Simulation summary

Formula, Symmetry, Functional, Unit cell dimension a [Å], Unit-cell parameter b [Å], Cell length c [Å], D_calc [g/cm^3], Average nearest-neighbor distance ⟨dNN⟩ [Å]
YLu3S8, P1, r2SCAN meta-GGA, 4.851, 7.648, 8.350, 5.487, 2.483